## LiTiF4 (space group Cmmm)
HSE06 results
calculated least direct gap: 3.70 eV

## Ba3P6O6N8 (space group P-3), electrons as charge carriers
r²SCAN + SOC results
Seebeck coefficient at 600 K (doping 1e+18 per cm³): -709 μV/K
Seebeck coefficient at 600 K (doping 1e+19 per cm³): -511 μV/K
Seebeck coefficient at 600 K (doping 1e+20 per cm³): -314 μV/K
Seebeck coefficient at 600 K (doping 1e+21 per cm³): -125 μV/K

## SbH4Br (space group P4/nmm)
DD-RSH-CAM results
calculated smallest direct gap: 5.351 eV

## Sr5P3 (space group P63/mcm)
r²SCAN+rVV10 results
electrons outside the atoms per formula unit: 0.39